Calculated properties

r2SCAN+U gives Ni3OF5 (P2/m, No. 10) a Vzz(O) of 17.1 ×10²¹ V/m², an electric field gradient asymmetry η at the oxygen nucleus of 0.12, a magnitude of the O quadrupole coupling constant of 10.6 MHz and a highest-frequency O NQR line of 3.17 MHz.
r2SCAN+rVV10 predicts that UHTeI (R3m, No. 160) has a Vzz(H) of -0.44 ×10²¹ V/m², an electric field gradient asymmetry η at the hydrogen nucleus of 0.00, a magnitude of the H quadrupole coupling constant of 0.030 MHz, a highest-frequency H NQR line of 0.023 MHz, a Vzz(Te) of -6.32 ×10²¹ V/m² and an electric field gradient asymmetry η at the tellurium nucleus of 0.00.
r²SCAN predicts that Y5Se2S5 (C2/m, No. 12) has a Vzz(Se) of 5.73 ×10²¹ V/m² and an electric field gradient asymmetry η at the selenium nucleus of 0.51.
r²SCAN predicts that Li2PtF6 (lithium platinum fluoride) (P42/mnm, No. 136) has a Vzz(Li) of 0.028 ×10²¹ V/m², an electric field gradient asymmetry η at the lithium nucleus of 0.76, a magnitude of the Li quadrupole coupling constant of 0.027 MHz and a highest-frequency Li NQR line of 0.015 MHz.
r²SCAN predicts that BaMgIrSi (barium magnesium iridium silicide) (P4/nmm, No. 129) has a Vzz(Ba) of -12.2 ×10²¹ V/m², an electric field gradient asymmetry η at the barium nucleus of 0.00, a magnitude of the Ba quadrupole coupling constant of 69.7 MHz, a highest-frequency Ba NQR line of 34.9 MHz, a Vzz(Mg) of 0.53 ×10²¹ V/m² and an electric field gradient asymmetry η at the magnesium nucleus of 0.00.
r²SCAN predicts that intermetallic Y2Ir4GaSn3 (P-4m2, No. 115) has a Vzz(Y) of 3.13 ×10²¹ V/m², an electric field gradient asymmetry η at the yttrium nucleus of 0.05, a Vzz(Ga) of -1.86 ×10²¹ V/m², an electric field gradient asymmetry η at the gallium nucleus of 0.00, a magnitude of the Ga quadrupole coupling constant of 7.69 MHz and a highest-frequency Ga NQR line of 3.84 MHz.
r2SCAN+rVV10 gives GdOI (P4/nmm, No. 129) a Vzz(Gd) of 15.6 ×10²¹ V/m², an electric field gradient asymmetry η at the gadolinium nucleus of 0.00, a magnitude of the Gd quadrupole coupling constant of 479 MHz, a highest-frequency Gd NQR line of 240 MHz, a Vzz(O) of 0.50 ×10²¹ V/m² and an electric field gradient asymmetry η at the oxygen nucleus of 0.00.
r2SCAN+rVV10 predicts that CsK5O2I2 (Cmmm) has a Vzz(Cs) of -26.8 ×10²¹ V/m², an electric field gradient asymmetry η at the cesium nucleus of 0.02, a magnitude of the Cs quadrupole coupling constant of 2.22 MHz, a highest-frequency Cs NQR line of 0.476 MHz, a Vzz(O) of -1.55 ×10²¹ V/m² and an electric field gradient asymmetry η at the oxygen nucleus of 0.11.
r²SCAN gives intermetallic LaMgPt2Al (I-4m2, No. 119) a Vzz(La) of 9.83 ×10²¹ V/m², an electric field gradient asymmetry η at the lanthanum nucleus of 0.00, a magnitude of the La quadrupole coupling constant of 49.0 MHz, a highest-frequency La NQR line of 10.5 MHz, a Vzz(Mg) of 0.34 ×10²¹ V/m² and an electric field gradient asymmetry η at the magnesium nucleus of 0.00.
r²SCAN predicts that YCuSi2 (P21/m) has a Vzz(Y) of 2.37 ×10²¹ V/m², an electric field gradient asymmetry η at the yttrium nucleus of 0.67, a Vzz(Cu) of 0.97 ×10²¹ V/m², an electric field gradient asymmetry η at the copper nucleus of 0.55, a magnitude of the Cu quadrupole coupling constant of 5.14 MHz and a highest-frequency Cu NQR line of 2.69 MHz.
r²SCAN predicts that intermetallic Ni6GaAl5 (Cmmm, No. 65) has a Vzz(Ga) of -0.08 ×10²¹ V/m², an electric field gradient asymmetry η at the gallium nucleus of 0.61, a magnitude of the Ga quadrupole coupling constant of 0.332 MHz and a highest-frequency Ga NQR line of 0.176 MHz.
r²SCAN gives BaSr2Ge4 (barium strontium germanide) (Immm, No. 71) a Vzz(Ba) of 3.75 ×10²¹ V/m², an electric field gradient asymmetry η at the barium nucleus of 0.80, a magnitude of the Ba quadrupole coupling constant of 21.4 MHz, a highest-frequency Ba NQR line of 11.8 MHz, a Vzz(Sr) of 1.61 ×10²¹ V/m² and an electric field gradient asymmetry η at the strontium nucleus of 0.18.
r²SCAN predicts that intermetallic ZrGaAl (P-6m2, No. 187) has a Vzz(Zr) of -4.23 ×10²¹ V/m², an electric field gradient asymmetry η at the zirconium nucleus of 0.00, a magnitude of the Zr quadrupole coupling constant of 18.0 MHz, a highest-frequency Zr NQR line of 5.39 MHz, a Vzz(Ga) of 2.10 ×10²¹ V/m² and an electric field gradient asymmetry η at the gallium nucleus of 0.00.
r2SCAN+rVV10 predicts that C3H3KO3 (P21/c, No. 14) has a Vzz(K) of 1.92 ×10²¹ V/m², an electric field gradient asymmetry η at the potassium nucleus of 0.92, a magnitude of the K quadrupole coupling constant of 2.80 MHz and a highest-frequency K NQR line of 1.59 MHz.
r²SCAN predicts that intermetallic Er4RhIn (F-43m, No. 216) has a Vzz(Rh) of 10.6 ×10²¹ V/m², an electric field gradient asymmetry η at the rhodium nucleus of 0.00, a Vzz(In) of 11.0 ×10²¹ V/m², an electric field gradient asymmetry η at the indium nucleus of 0.00, a magnitude of the In quadrupole coupling constant of 206 MHz and a highest-frequency In NQR line of 34.3 MHz.
r²SCAN gives ZnRhF6 (zinc rhodium fluoride) (P-31c, No. 163) a Vzz(F) of 18.2 ×10²¹ V/m² and an electric field gradient asymmetry η at the fluorine nucleus of 0.13.
r²SCAN predicts that Y3Co2Pt (P4/mmm) has a Vzz(Co) of 0.85 ×10²¹ V/m², an electric field gradient asymmetry η at the cobalt nucleus of 0.00, a magnitude of the Co quadrupole coupling constant of 8.65 MHz and a highest-frequency Co NQR line of 1.85 MHz.
r²SCAN gives Mg2AgGa2 (P4/mbm) a Vzz(Mg) of 0.74 ×10²¹ V/m², an electric field gradient asymmetry η at the magnesium nucleus of 0.13, a magnitude of the Mg quadrupole coupling constant of 3.55 MHz, a highest-frequency Mg NQR line of 1.06 MHz, a Vzz(Ag) of 9.94 ×10²¹ V/m² and an electric field gradient asymmetry η at the silver nucleus of 0.00.
r²SCAN gives intermetallic Sr2Pd4ZnIn3 (P-4m2, No. 115) a Vzz(Sr) of -1.11 ×10²¹ V/m², an electric field gradient asymmetry η at the strontium nucleus of 0.77, a magnitude of the Sr quadrupole coupling constant of 8.19 MHz, a highest-frequency Sr NQR line of 1.30 MHz, a Vzz(Zn) of 4.42 ×10²¹ V/m² and an electric field gradient asymmetry η at the zinc nucleus of 0.00.
r2SCAN+rVV10 predicts that Cs2LiAmCl6 (cesium lithium americium chloride) (Fm-3m, No. 225) has a Vzz(Cs) of -0.28 ×10²¹ V/m², an electric field gradient asymmetry η at the cesium nucleus of 0.00, a magnitude of the Cs quadrupole coupling constant of 0.023 MHz, a highest-frequency Cs NQR line of 0.005 MHz, a Vzz(Li) of 0.00 ×10²¹ V/m² and a Vzz(Cl) of 3.86 ×10²¹ V/m².
r2SCAN+rVV10 gives KScSn2Cl8 (potassium scandium tin chloride) (P-1, No. 2) a Vzz(K) of -1.89 ×10²¹ V/m², an electric field gradient asymmetry η at the potassium nucleus of 0.25, a magnitude of the K quadrupole coupling constant of 2.75 MHz, a highest-frequency K NQR line of 1.39 MHz, a Vzz(Sc) of 2.32 ×10²¹ V/m² and an electric field gradient asymmetry η at the scandium nucleus of 0.69.
r²SCAN gives SrCoPdGe2 (strontium cobalt palladium germanide) (I-4m2, No. 119) a Vzz(Ge) of 8.51 ×10²¹ V/m², an electric field gradient asymmetry η at the germanium nucleus of 0.17, a magnitude of the Ge quadrupole coupling constant of 40.3 MHz and a highest-frequency Ge NQR line of 6.70 MHz.
r2SCAN+rVV10 predicts that Sr2SnGeSe5 (Cmc21) has a Vzz(Sn) of -7.71 ×10²¹ V/m², an electric field gradient asymmetry η at the tin nucleus of 0.03, a Vzz(Ge) of 4.67 ×10²¹ V/m², an electric field gradient asymmetry η at the germanium nucleus of 0.84, a magnitude of the Ge quadrupole coupling constant of 22.2 MHz and a highest-frequency Ge NQR line of 3.47 MHz.
r²SCAN gives SrIr6SiAs3 (P-6m2, No. 187) a Vzz(Sr) of -1.66 ×10²¹ V/m², an electric field gradient asymmetry η at the strontium nucleus of 0.00, a magnitude of the Sr quadrupole coupling constant of 12.3 MHz, a highest-frequency Sr NQR line of 2.04 MHz and an electric field gradient asymmetry η at the silicon nucleus of 0.00.